Calculated properties

Crystal & Symmetry & System & Theory & Remark & Result & measured \\
\hline
Hf3Zr3CoAs2 & P-62m & - & r²SCAN & - & mean Bader charge (Hf) 0.90 e; mean Bader charge (Zr) 1.07 e; mean Bader charge (Co) -2.20 e; mean Bader charge (As) -1.86 e & - \\
ZrAl8C7 & R-3m & absolute temperature 300 K & r²SCAN & - & lattice thermal conductivity (a) 23 W/(m K); lattice thermal conductivity (b) 23 W/(m K); lattice thermal conductivity (c) 9.6 W/(m K) & - \\
MoFeCoPb & F-43m & - & r2SCAN-L & - & density of states within about 0.2 eV of the Fermi level 0.783 states/eV per atom; mean Fermi velocity 2.012 10⁵ m/s; spin polarisation near the Fermi level 90.40 %; largest spin moment on one atom 1.390 μB & - \\
Ba2Bi2O5(011) with a PtSe2(0001) overlayer & - & - & r2SCAN+rVV10 & - & shortest distance across 3.14 Å; interface dipole 0.853 eV & - \\
calcium ferrite-type strontium indate & - & native oxygen interstitial (O_i), Δμ at the growth limit of lowest defect ΔHf & r2SCAN with HSE06 band edges & further charges may be stable & formation energy with Fermi level in mid gap 2.71 eV & - \\
ordered BaZn2Ga1.5Al0.5 & P-4m2 & - & r²SCAN & - & mean Bader charge (Ba) 1.20 e; mean Bader charge (Zn) -0.39 e; mean Bader charge (Ga) -0.43 e; mean Bader charge (Al) 0.44 e & - \\
Sn3(P2O7)2 & P21/c & - & r²SCAN & - & highest phonon frequency 1248 cm-1; highest longitudinal phonon frequency at gamma 1248 cm-1; mean phonon frequency 484 cm-1; Debye temperature of the mean phonon frequency 928 K; widest phonon gap 131 cm-1; zero point energy 89.9 meV/atom & - \\
BAs(110) with a Nb2O5(100) overlayer & - & - & r2SCAN+rVV10 & - & work of separation 1.45 J/m²; shortest distance across 1.43 Å; interface dipole -0.26 eV & - \\
NaMnFeS3 & P21/m & - & r²SCAN & - & net moment 0.00 μB per atom & - \\
NiGaTe2 & I-42d & - & HSE06 & - & calculated band gap 0.06 eV & - \\
V4Rh5Pt4 & I4/m & - & r²SCAN & - & elastic constant (C16) -15.5 GPa & - \\
C9H19O5P & P-1 & - & r2SCAN+SOC & - & valence spin splitting 0.00 meV; valence spin splitting coefficient α 0.00 eV Å; conduction spin splitting 0.00 meV; conduction spin splitting coefficient α 0.00 eV Å & - \\
GdRhIn2(001) surface & Cmcm & In termination above GdRh & r²SCAN & - & outer atoms move out from slab middle (In) -0.05 Å & - \\
La2MoSiO8 & P21/c & - & r²SCAN & - & vibrational free energy (50 K) 72 meV/atom; vibrational free energy (100 K) 70 meV/atom; vibrational free energy (200 K) 59 meV/atom; vibrational free energy (298 K) 42 meV/atom; vibrational free energy (600 K) -48 meV/atom; vibrational free energy (1000 K) -220 meV/atom & - \\
zinc-blende indium nitride & - & biaxially strained by +0.8% in the (001) plane & GFN1-xTB (tight binding) & - & energy relative to the unstrained cell 0.739 meV/atom; mean in-plane stress, positive in tension 0.836 GPa & - \\
CeCoF6 & R-3m & - & r2SCAN+U & - & net moment 0.00 μB per atom & - \\
Cd4BeTe5 & I-4 & free holes & HSE06+SOC & - & highest power factor over relaxation time (300 K) 5.8 ×10¹⁰ W/(m K² s); highest power factor over relaxation time (600 K) 16 ×10¹⁰ W/(m K² s); highest power factor over relaxation time (900 K) 29 ×10¹⁰ W/(m K² s) & - \\
Ba8AuSb5 & I-4 & - & HSE06 & - & calculated band gap 1.17 eV & - \\
ordered GeS0.25Se0.25Te0.5 & R3m & biaxially strained by -0.5% in the (0001) plane & r²SCAN & without LO-TO splitting & top optical phonon 242 cm⁻¹ & - \\
BaSrCdB2O6 & Cm & - & r²SCAN & - & volume 13.0 Å³ per atom & - \\
ZnAlAsSe & R3m & hydrogen interstitial (H_i) & HSE06 & - & transition level above valence band (+1/-1) 1.45 eV; transition level below conduction band (+1/-1) 0.96 eV & - \\
CaDy2Te4 & P2/m & - & HSE06 & 4f levels left out & calculated band gap 1.23 eV & - \\
cubic zirconium carbide & - & - & r²SCAN & - & energy of formation -1.00 eV per atom & formation enthalpy = -188 kJ/mol (298 K) \\
BeCdGe2P4 & I-4 & - & HSE06 & - & calculated smallest direct gap 2.005 eV; hole mass (harmonic mean over directions) 0.252 m_e; shear modulus (Hill average) 52.46 GPa; Young's modulus (Hill average) 129.9 GPa; elastic constant C11 131.4 GPa; elastic constant C12 56.35 GPa & - \\